{"formula": "monoclinic potassium magnesium palladium fluoride (K2MgPd3F12)", "sg": "C2/m, No. 12", "xc": "r²SCAN", "Pd 4d projected DOS at the Fermi level (states/eV per Pd atom)": 0.20, "F 2p projected DOS at the Fermi level (states/eV per F atom)": 0.036}
{"formula": "K2PdP2", "sg": "Cmcm", "xc": "HSE", "magnetization M [μB per atom]": 0.00}